Nb$_{3}$WMn$_{8}$ (P3m1) by DFT (r2SCAN) → unit cell volume (12 atoms) 172.3 Å³
hexagonal close-packed Zn by DFT (PBE) → unit cell volume 29.88 Å³, number of atoms in the cell 2
Mg$_{3}$ZnSe$_{3}$Te (Cm) by hybrid DFT (HSE06) → unit cell volume 435.3 Å³, number of formula units Z 2
RuTiTaO$_{6}$ (P4$_{2}$nm) by DFT (r2SCAN) → unit cell volume 198.7 Å³, number of atoms in the cell 18
AgCuZnSiTe$_{4}$ (I$\bar{4}$) by AM05 → unit cell volume (Z = 2) 455.1 Å³, volume per atom 28.44 Å³
MgSc2Pd3 (P4/mmm) by r2SCAN+SOC → unit cell volume (Z = 1) 103.2 Å³, volume per atom 17.21 Å³
VCrFe (P4/nmm) by DFT (r2SCAN) → unit cell volume (Z = 2) 75.66 Å³
HfSiSe (P4/nmm) by DFT (PBEsol) → unit cell volume 105.2 Å³, number of atoms in the cell 6
AgCu$_{2}$O$_{4}$ (I4$_{1}$/a) by DFT (r2SCAN) → unit cell volume 298.8 Å³, number of atoms in the cell 28
B3 AlSb by PET-OMAD-S (machine-learned potential) → unit cell volume (8 atoms) 233.2 Å³
MgWRuOs (F-43m) by DFT (r2SCAN) → unit cell volume 234.1 Å³, number of formula units Z 4
SrBaTi$_{2}$O$_{6}$ (P4/mmm) by rigid-ion Morse (force field) → unit cell volume (10 atoms) 124.5 Å³
MgCu2SiSe4 (I-42m) by DFT (r2SCAN) → unit cell volume (Z = 2) 350.8 Å³
ScMo$_{2}$O$_{6}$ (P$\bar{1}$) by r2SCAN+U+rVV10 → unit cell volume (18 atoms) 207.9 Å³
Lu$_{21}$In$_{6}$HfN$_{28}$ (R$\bar{3}$) by DFT (r2SCAN) → unit cell volume (hexagonal axes) 2197 Å³, number of formula units Z 3
β-Ta (P4$_{2}$/mnm) by DFT (PBEsol) → unit cell volume (30 atoms) 541.8 Å³
GaSbS$_{2}$ (P2/c) by HSEsol → unit cell volume 168.5 Å³, number of atoms in the cell 8, volume per atom 21.06 Å³
Ga$_{4}$P$_{3}$N (Amm2) by GFN1-xTB (tight binding) → unit cell volume (16 atoms) 324.4 Å³
Bi2VO5 (Cmc21) by r2SCAN+U+rVV10 → unit cell volume (Z = 4) 442.6 Å³
Ca$_{3}$Au$_{2}$Mg$_{2}$Sb$_{4}$ (P$\bar{3}$m1) by SG4 → unit cell volume 286.6 Å³, number of atoms in the cell 11
BaZnAsH (P4/nmm) by r2SCAN+rVV10 → unit cell volume 167.3 Å³, number of atoms in the cell 8
Hg$_{2}$SSe (I4$_{1}$/amd) by DFT (r2SCAN) → unit cell volume (16 atoms) 359.5 Å³
WIr2Co (Amm2) by DFT (PBEsol) → unit cell volume 214.7 Å³, number of atoms in the cell 16, volume per atom 13.42 Å³
U$_{3}$Pt$_{4}$Ge$_{4}$ (Immm) by DFT (r2SCAN) → unit cell volume (Z = 2) 420.6 Å³